Calculated properties

amorphous SiO2/largely crystalline HfO2 with an oxide layer of 75% Ga and 25% Ge; r2SCAN with HSE06's opening (remark: a learned potential made the glass); theoretical band gap of the slab 4.802 eV
amorphous SiO2/largely crystalline HfO2 with an oxide layer of 75% Nb and 25% Sr; r2SCAN with HSE06's opening (remark: a learned potential made the glass); theoretical band gap of the slab 4.133 eV